First-principles data

According to MS-B86bl, CoCrRhSe4 (Cm) (spins up-up-down) (remark: doubtful) has an energy relative to the parallel start of -93.96 meV per Cr atom.